First-principles data

When YGa in Cmcm is calculated with PBEsol, the cell volume V (Z = 4) is 185.3 Å³ and the volume per atom is 23.16 Å³.

We ran r²SCAN on CdO in Fm-3m and found that its cell volume V is 104.2 Å³, its number of formula units Z is 4 and its volume per atom is 13.03 Å³.